formula & symmetry & functional & result \\
\hline
monoclinic ScHfTaO$_6$ & Cc & DFT (PBE) & volume of the unit cell 497.5 Å³; number of formula units Z 4 \\
trigonal In$_6$As$_5$N & P31m & r2SCAN meta-GGA & volume of the unit cell 309.8 Å³; number of formula units Z 1; volume per atom 25.82 Å³ \\
AgAuI2 & I4/mcm & PET-OMat-S (machine-learned potential) & volume of the unit cell 456.4 Å³; number of atoms in the cell 16 \\
tetragonal ZrTiGe$_2$O$_8$ & I$\bar{4}$ & SevenNet-0 (machine-learned potential) & volume of the unit cell 247.8 Å³; number of atoms in the cell 24 \\
CoPt & R3m & r2SCAN meta-GGA & volume of the unit cell (hexagonal axes, 24 atoms) 322.4 Å³ \\
trigonal K$_2$Sc$_4$O$_7$ & P$\bar{3}$1m & DFT (PBE) & volume of the unit cell (13 atoms) 189.0 Å³; volume per atom 14.54 Å³ \\
monoclinic Li$_2$GaScO$_4$ & P2/m & r2SCAN meta-GGA & volume of the unit cell 75.70 Å³; number of atoms in the cell 8 \\
cubic IrRh$_3$ & Pm$\bar{3}$m & DFT (PBEsol) & volume of the unit cell (Z = 1) 54.51 Å³ \\
tetragonal Ru$_4$CoPtAl$_6$ & P4/mmm & PET-OMat-S (machine-learned potential) & volume of the unit cell (12 atoms) 161.2 Å³ \\
HfTiWSi6 & P2 & AM05 & volume of the unit cell 127.0 Å³; number of formula units Z 1; volume per atom 14.11 Å³ \\
rhombohedral Zr$_4$NbN$_5$ & R$\bar{3}$m & DFT (PBEsol) & volume of the unit cell (hexagonal axes, Z = 3) 345.7 Å³ \\
hexagonal Ti$_3$Cr$_2$Ge$_3$ & P6$_3$/mcm & r2SCAN meta-GGA & volume of the unit cell (Z = 2) 241.6 Å³ \\